{"formula": "W2CoNi6", "sg": "C2/m", "xc": "r²SCAN", "unit cell volume (Z = 2) [Å³]": 207.9}
{"formula": "SiGe3", "sg": "I-42d", "xc": "PET-OMat-S (machine-learned potential)", "unit-cell volume [Å³]": 365.9, "number of formula units Z": 4}
{"formula": "W4SeTe7", "sg": "P3m1", "xc": "LDA", "volume of the conventional unit cell [Å³]": 279.3, "number of atoms in the cell": 12, "volume per atom [Å³]": 23.27}
{"formula": "CdZnO2", "sg": "P3m1", "xc": "PET-OMat-S+D3(BJ) (machine-learned potential)", "cell volume V [Å³]": 57.10, "number of formula units Z": 1}
{"formula": "Sr3Ti2SnO9", "sg": "P-3m1", "xc": "r2SCAN+D3(BJ)-ATM", "unit cell volume [Å³]": 184.9, "number of atoms in the cell": 15}
{"formula": "Ta2MoOs", "sg": "Fm-3m", "xc": "r²SCAN", "unit cell volume (Z = 4) [Å³]": 259.4}
{"formula": "Nb2VReS8", "sg": "Imm2", "xc": "HSE06+D3(BJ)", "cell volume V [Å³]": 408.3, "number of atoms in the cell": 24, "volume per atom [Å³]": 17.01}
{"formula": "SrTaO3", "sg": "Imma", "xc": "r2SCAN+rVV10", "volume of the unit cell (20 atoms) [Å³]": 259.3}
{"formula": "Cu2ZnSiTe4", "sg": "I-4", "xc": "r2SCAN+rVV10", "conventional cell volume (16 atoms) [Å³]": 418.9}
{"formula": "CrVO4-type VPO4", "sg": "Cmcm", "xc": "GGA-PBE", "remark": "not the ground state", "conventional cell volume [Å³]": 266.9, "number of atoms in the cell": 24, "volume per atom [Å³]": 11.12}
{"formula": "wurtzite ZnO", "sg": "P63mc", "xc": "TPSS", "cell volume [Å³]": 48.74, "number of atoms in the cell": 4}
{"formula": "Zr2WCr3", "sg": "R-3m", "xc": "r²SCAN", "cell volume (hexagonal axes, Z = 3) [Å³]": 284.9}
{"formula": "CuNi2Co3", "sg": "P4/mmm", "xc": "r²SCAN", "unit-cell volume (Z = 1) [Å³]": 64.98}
{"formula": "tetradymite-type Sb2SeTe2", "xc": "PBE+D3(BJ)", "unit-cell volume (hexagonal axes) [Å³]": 445.3, "number of atoms in the cell": 15, "volume per atom [Å³]": 29.68}
{"formula": "KNa2BO3", "sg": "Pmmn", "xc": "r²SCAN", "volume of the conventional unit cell (14 atoms) [Å³]": 185.4}
{"formula": "SrLaAl4", "sg": "R-3m", "xc": "GGA-PBEsol", "cell volume V (hexagonal axes) [Å³]": 803.2, "number of atoms in the cell": 36}